bixbyite In₂O₃, nitrogen–titanium complex (N_O–Ti_In)
functional: HSE06
remark: shallow levels aren't counted
min. stable charge state: 0 e

Zr3Sb4 [I4/mmm]
functional: vdW-DF2
near-Fermi-level density of states (DOS, window half-width ≈ 0.2 eV): 0.499 states/eV per atom